DFT results

r2SCAN meta-GGA gives Ta5Mo (P2/m) a mean Bader basin volume (Ta) of 17.5 Å³ and a mean Bader basin volume (Mo) of 18.2 Å³.
r2SCAN+rVV10 gives Ba(NH3)2Br2 (R-3m, #166) a vibrational free energy (50 K) of 191 meV/atom, a vibrational free energy (100 K) of 188 meV/atom, a vibrational free energy (200 K) of 175 meV/atom, a vibrational free energy (298 K) of 155 meV/atom, a vibrational free energy (600 K) of 69 meV/atom and a vibrational free energy (1000 K) of -88 meV/atom.
r2SCAN meta-GGA predicts that the (11-20) surface of BaSrF2 (R-3m) (6.6 Å film) has a density of states within about 0.2 eV of the Fermi level of 0.315 states/eV per atom.
r2SCAN+rVV10 gives Pa2PuS6 (C2/m, #12) a volume of 27.8 Å³/atom.
r2SCAN meta-GGA gives Ga2NAs (P3m1, #156) (-1% biaxial strain in the (0001) plane) a density of states within about 0.2 eV of the Fermi level of 0.114 states/eV per atom, a Drude plasma energy (mean over directions) of 2.489 eV, a Drude plasma energy (in the basal plane) of 2.726 eV, a Drude plasma energy (along c) of 1.927 eV, a resistivity times mean free path, ρλ (mean over directions) of 48.81 10⁻¹⁶ Ω m² and a resistivity times mean free path, ρλ (in the basal plane) of 39.57 10⁻¹⁶ Ω m².
r2SCAN meta-GGA predicts that La2ZnSi (Fm-3m, #225) has a states at the Fermi level per eV per atom of its element (La 5d) of 0.68, a states at the Fermi level per eV per atom of its element (La 4f) of 0.13, a states at the Fermi level per eV per atom of its element (Zn 3d) of 0.004 and a states at the Fermi level per eV per atom of its element (Si 3p) of 0.19.
r2SCAN with spin–orbit coupling predicts that Ca2Bi2O7 (Imma, #74) (remark: The undoped crystal's own electrons and holes change the coefficient by 10 μV/K or more up to 10¹⁹ per cm³ at 900 K, and the second set's often at heavier doping and lower temperature too. Those values, of which some even have their sign reversed, hang on the gap, and on giving electrons and holes the same relaxation time. r2SCAN usually makes a gap too narrow. HSE06 gives these bands a gap of 1.93 eV) has a undoped Seebeck coefficient (600 K) of -721 μV/K and a undoped Seebeck coefficient (900 K) of -495 μV/K.
r2SCAN+SOC gives ScAu2Sb (I4/mmm, #139) a volume of 19.8 Å³/atom.
r2SCAN meta-GGA predicts that La2NbO5 (Pnma) has a formation energy of -3.38 eV/atom.
r2SCAN meta-GGA gives the (113) surface of Mo3Mn (P4/mmm) a surface energy of 2.89 J/m2.
HSE06 hybrid DFT gives C8H16N4S2 (P-1, #2) a calculated band gap of 2.57 eV.
r2SCAN+U gives K3Cr(AsO4)2 (P-3m1, #164) a nearest neighbours (As–O) of 1.64 Å, a nearest neighbours (Cr–O) of 2.00 Å and a nearest neighbours (K–O) of 2.53 Å.
r2SCAN meta-GGA predicts that CoMnFeCrN4 (I-4) has a density of 5.43 g/cm³, an energy above competing phases of 74 meV/atom, a cohesive energy of 4.76 eV/atom and a states at Fermi level of 0.32 per eV per atom.
r2SCAN meta-GGA predicts that Au5Ge2Bi2 (C2/m) has a nearest neighbours (Au–Ge) of 2.53 Å, a nearest neighbours (Au–Bi) of 2.83 Å and a nearest neighbours (Au–Au) of 2.88 Å.
HSE06 hybrid DFT gives the H_{i}⁰ defect in ZrIr7 (Fm-3m, #225) (32-atom cell) a density of states within about 0.4 eV of the Fermi level of 0.519 states/eV per atom.
r2SCAN+rVV10 gives C7H6N6O2 (P-1, #2) a shear modulus of 5.9 GPa, a Young's modulus of 16.0 GPa, a Poisson ratio of 0.35, a density of 1.65 g/cm³, a hydrostatic bulk modulus of 15.5 GPa and a universal anisotropy index of 4.8.
r2SCAN meta-GGA gives YbIr3B2 (P6/mmm, #191) a sizes of spin moments (with spin-orbit coupling, Yb) of 0.24 μB.
r2SCAN+rVV10 gives Cs3NaCu2Cl6 (P-3m1, #164) an electrons per atom (filled shells, Cs 5p) of 6.0, a band centre from the valence band top (filled shells, Cs 5p) of -8.60 eV, an electrons per atom (filled shells, Cu 3d) of 9.8, a band centre from the valence band top (filled shells, Cu 3d) of -0.85 eV, an electrons per atom (filled shells, Cl 3p) of 5.7 and a band centre from the valence band top (filled shells, Cl 3p) of -3.54 eV.
r2SCAN meta-GGA predicts that Sr3Au4Zn4 (Immm, #71) has a daylight through a 10 nm film of 36 %, a width of hyperbolic range of 0.00 eV and a mean interband ε2 from 800 to 2500 nm of 36.
HSE06 hybrid DFT predicts that the Zr_{La} defect in amorphous O0.6La0.4 (remark: this method missed its lab check; a learned potential made the glass; only 2 of 5 sites gave a value) has a standard deviation over sites of the vertical level above valence band (charge 0 to +1) of 0.19 eV.
r2SCAN+rVV10 gives C14H18O12S2Zn (P-1, #2) (remark: without LO-TO splitting) a highest zone-center phonon of 3687 cm-1.
r2SCAN+rVV10 with HSE06 band edges predicts that the V_{S} defect in indium monosulfide (R3m, #160) (site 3a at 0 0 0.5) has a zero phonon line (hole capture at charge -1) of 1.48 eV, a relaxation energy (hole capture at charge -1) of 0.30 eV, a mean phonon energy (hole capture at charge -1) of 19 meV, a lower bound on the Huang Rhys factor (hole capture at charge -1) of 15.6, a classical barrier to nonradiative capture (hole capture at charge -1) of 1.15 eV and an emission peak if radiative (hole capture at charge -1) of 1.18 eV.
r2SCAN with spin–orbit coupling gives mobile holes (h⁺) in Ba2MgAsP (Cmc21, #36) a highest power factor over relaxation time (with a coefficient of at least 100 microvolt per K, 300 K) of 5.2 ×10¹⁰ W/(m K² s).
r2SCAN meta-GGA predicts that MoMn4Ir (F-43m) has an absorption of a small sphere in water (400 to 700 nm) of 8.9 μm²/μm³ and an absorption of a small sphere in water (700 to 1350 nm) of 2.6 μm²/μm³.